Computed values

According to r2SCAN with spin-orbit coupling, by independent particles and with the shift to HSE06's gap, Pb2Ti3O8 (C2/m) (gap: HSE06, wavelength: 589, thickness: 500) has a spread of the onset of absorption between polarisations with spin-orbit coupling of 0.14 eV, an absorption coefficient at 589 nm with spin-orbit coupling of 0 per μm, a limiting solar efficiency of a film 500 nm thick with spin-orbit coupling of 1.4 %, an electronic permittivity by independent particles with spin-orbit coupling of 5.36 and a Abbe number with spin-orbit coupling of 15.9.